Simulation summary

- Ni2CoSbO6 [P1]: r²SCAN+U bulk/shear modulus ratio 2.30, longitudinal speed of sound 6.99 km s⁻¹, speed of sound (transverse waves) 3.67 km s⁻¹, mean sound velocity v<sub>m</sub> 4.10 km s⁻¹, Θ<sub>D</sub> 560 K, κ<sub>ph</sub>,min 1.7 W/(m·K)
- TbNiBC [P4/nmm]: r2SCAN (remark: metallic, and in good metals electrons carry most of the heat) bulk/shear modulus ratio 1.82, longitudinal speed of sound 5.99 km s⁻¹, speed of sound (transverse waves) 3.37 km s⁻¹, mean sound velocity v<sub>m</sub> 3.75 km s⁻¹, Θ<sub>D</sub> 486 K, κ<sub>ph</sub>,min 1.3 W/(m·K)
- C<sub>24</sub>H<sub>34</sub>CoN<sub>2</sub>O<sub>10</sub> [P-1, No. 2]: r²SCAN+rVV10 bulk/shear modulus ratio 2.18, longitudinal speed of sound 4.24 km s⁻¹, speed of sound (transverse waves) 2.26 km s⁻¹, mean sound velocity v<sub>m</sub> 2.53 km s⁻¹, Θ<sub>D</sub> 370 K, κ<sub>ph</sub>,min 1.2 W/(m·K)
- Mg<sub>9</sub>CaSr<sub>2</sub> [R-3m, No. 166]: r2SCAN (remark: metallic, and in good metals electrons carry most of the heat) bulk/shear modulus ratio 1.67, longitudinal speed of sound 5.09 km s⁻¹, speed of sound (transverse waves) 2.94 km s⁻¹, mean sound velocity v<sub>m</sub> 3.26 km s⁻¹, Θ<sub>D</sub> 316 K, κ<sub>ph</sub>,min 0.65 W/(m·K)
- AlGaTi<sub>2</sub> [P4/mmm, No. 123]: r2SCAN (remark: metallic, and in good metals electrons carry most of the heat) bulk/shear modulus ratio 1.56, longitudinal speed of sound 6.74 km s⁻¹, speed of sound (transverse waves) 3.97 km s⁻¹, mean sound velocity v<sub>m</sub> 4.40 km s⁻¹, Θ<sub>D</sub> 523 K, κ<sub>ph</sub>,min 1.3 W/(m·K)
- RhNbGe [F-43m, No. 216]: r2SCAN bulk/shear modulus ratio 2.46, longitudinal speed of sound 5.86 km s⁻¹, speed of sound (transverse waves) 3.01 km s⁻¹, mean sound velocity v<sub>m</sub> 3.37 km s⁻¹, Θ<sub>D</sub> 387 K, κ<sub>ph</sub>,min 0.98 W/(m·K)
- M-TaYbO<sub>4</sub>: r2SCAN bulk/shear modulus ratio 2.15, longitudinal speed of sound 5.30 km s⁻¹, speed of sound (transverse waves) 2.84 km s⁻¹, mean sound velocity v<sub>m</sub> 3.17 km s⁻¹, Θ<sub>D</sub> 414 K, κ<sub>ph</sub>,min 1.2 W/(m·K)
- Ga<sub>2</sub>AgSe<sub>4</sub> [P-42m, No. 111]: r²SCAN+rVV10 (remark: metallic, and in good metals electrons carry most of the heat) bulk/shear modulus ratio 3.13, longitudinal speed of sound 3.38 km s⁻¹, speed of sound (transverse waves) 1.60 km s⁻¹, mean sound velocity v<sub>m</sub> 1.80 km s⁻¹, Θ<sub>D</sub> 183 K, κ<sub>ph</sub>,min 0.43 W/(m·K)